Computed values

Task: estimate the r2SCAN+U result for CoInGaO4 (Imma, No. 74) (at T = 300 K).
Answer: cutoff frequency for 50% of the phonon heat transport 64 cm^-1 and cutoff frequency for 90% of the phonon heat transport 149 cm^-1

Task: estimate the r2SCAN+rVV10 result for hexagonal HfB2 (10-11) on top of hexagonal BeO (11-20) (remark: this method failed a lab check: work of separation).
Answer: work of separation 0.54 J m⁻²

Q: What does HSE06 give for Cs3InCr2Cl9 (P-3m1, No. 164)?
A: The maximum absolute local magnetic moment on Cr (atomic-sphere integration) is 3.57 μB.

Task: estimate the r2SCAN with independent particles and HSE06's gap, at long wavelengths result for CdInSbTe (R3m, No. 160).
Answer: zero-frequency birefringence at the independent-particle level 0.076 and independent-particle refractive index in the long-wavelength limit 3.13

Task: estimate the r2SCAN+U result for KCe2Br8 (P-1, No. 2).
Answer: saturation magnetization 0.034 T and spin polarisation at the Fermi level 100 %

Task: estimate the Boltzmann equation in r2SCAN, with Mn's mass set to 300 result for Mn2CrSbO6 (R3, No. 146) (temperature: 300, mass of: Mn, mass: 300.0) (remark: without scattering by spins).
Answer: κL along b at 300 K (r2SCAN, phonon BTE, modified mass for one element) 7.53 W/(m K) and phonon thermal conductivity in the c direction at 300 K from the BTE with r2SCAN force constants and one element assigned a different mass 5.87 W/(m K)

Task: estimate the WC result for Co2ZnSn4 (R-3m, No. 166).
Answer: DOS near EF (about ±0.2 eV) 0.510 states/eV per atom

Task: estimate the r2SCAN+rVV10 result for cubic SrF2 (110) on top of cubic Cu (110) (remark: this method missed its lab check).
Answer: out-of-plane static dielectric constant of the film material (bulk value) 6.49 and ion-clamped dielectric constant of the film's bulk crystal perpendicular to the film plane 2.18

Task: estimate the r2SCAN+SOC result for electron carriers in Al2WO6 (P-31m, No. 162).
Answer: Seebeck coefficient at 900 K and a carrier concentration of 1e+18 cm⁻³ -844 μV/K, Seebeck coefficient at 900 K and a carrier concentration of 1e+19 cm⁻³ -645 μV/K, Seebeck coefficient at 900 K and a carrier concentration of 1e+20 cm⁻³ -447 μV/K and Seebeck coefficient at 900 K and a carrier concentration of 1e+21 cm⁻³ -249 μV/K

Task: estimate the r2SCAN result for AgInSe2 (R-3m, No. 166) ([0001]–[11-20] shear strain: +2.4%).
Answer: avg. NN distance rNN 2.764 Å, shortest In–X distance (X in the first shell) 2.762 Å and maximum first-shell In–neighbour separation r_max 2.832 Å

Task: estimate the r2SCANh result for ordered Mg0.25Cd0.25Zn0.5S (I-42m, No. 121) (under biaxial strain of +2.25% in the (001) plane).
Answer: computed minimum direct band gap 3.069 eV

Q: What does r2SCAN give for CaYCu4 (Imm2, No. 44)?
A: The reflectance at 450 nm is 52 %, the reflectance at 550 nm is 61 %, the reflectance at 633 nm is 67 % and the reflectance at 650 nm is 67 %.

Task: estimate the r2SCAN+U+rVV10 result for KMo2O2Cl6 (C2/m).
Answer: E_exf per unit area 14.3 meV Å⁻², per-atom exfoliation energy 53 meV atom⁻¹, monolayer density of states at the Fermi level 0.22 per eV per atom, monolayer work function 6.77 eV and overall nucleus-to-nucleus thickness of the 2D sheet 3.42 Å

Task: estimate the r2SCAN+rVV10 result for orthorhombic SrSn (001) on top of tetragonal CuAl2 (101).
Answer: work of separation 1.41 J m⁻², minimum atom–atom distance between film and substrate 2.70 Å and work function of the film minus that of the substrate -1.22 eV

Q: What does r2SCAN give for Gd3AlO (Pm-3m, No. 221)?
A: The mean Bader charge on gadolinium atoms is 1.11 e, the mean Bader charge on aluminum atoms is -1.84 e and the mean Bader charge on oxygen atoms is -1.50 e.

Task: estimate the r2SCAN result for Mg3SeS2 (Cc, No. 9) (at T = 600 K).
Answer: κL 6.2 W/(m K), isotope-pure lattice thermal conductivity (LTC) 6.3 W/(m K), phonon thermal conductivity for a grain size of 100 nm 4.1 W/(m K), lattice component of thermal diffusivity 3.6 mm²/s, ρc_v 1.69 MJ/(m³ K) and heat-capacity-weighted anharmonic phonon linewidth as a percentage of frequency 1.9